First-principles data

Calculations on SiAs (silicon arsenide) [R-3m, No. 166] with r2SCAN+D3(BJ) yield a volume of the unit cell (hexagonal axes) of 271.2 Å³ and a number of formula units Z of 6.
With PBEsol, we obtain for LaHO2 [P2_1/m, No. 11] a unit cell volume of 104.8 Å³, a number of formula units Z of 2 and a volume per atom of 13.10 Å³.
Calculations on Ti3Ir2AuGa2Al [Amm2, No. 38] with SevenNet-0 (machine-learned potential) yield a cell volume V of 284.6 Å³ and a number of atoms in the cell of 18.
Calculations on AlO [Immm] with HSE06 yield a cell volume V (8 atoms) of 100.4 Å³.
With r2SCAN, we obtain for Y2In4O9 [P-3c1, No. 165] a conventional cell volume (30 atoms) of 399.6 Å³ and a volume per atom of 13.32 Å³.
With r2SCAN, we obtain for Be2Al6O11 [C2/c, No. 15] a unit cell volume of 627.8 Å³ and a number of atoms in the cell of 76.
With PBE, we obtain for In2Ga2P3As [Cm, No. 8] a unit cell volume of 390.8 Å³ and a number of formula units Z of 2.
With PET-OMat-S (machine-learned potential), we obtain for 15R-ZnS [R3m] a unit cell volume (hexagonal axes) of 606.4 Å³ and a number of formula units Z of 15.
Calculations on PtS (platinum(II) sulfide) [P6_3mc, No. 186] with SOGGA (remark: doubtful: it relaxed to a cell whose proportions differ from the given one's by over 8%) yield a unit-cell volume of 70.17 Å³ and a number of formula units Z of 2.
Calculations on Ag4TeS5 [P-1, No. 2] with r2SCAN+rVV10 yield a volume of the conventional unit cell (20 atoms) of 436.0 Å³.
Calculations on NbSi [Cmmm] with PET-OMAD-S (machine-learned potential) yield a unit cell volume of 61.81 Å³ and a number of atoms in the cell of 4.
With rVV10, we obtain for rock salt lithium iodide a unit cell volume of 216.6 Å³ and a number of atoms in the cell of 8.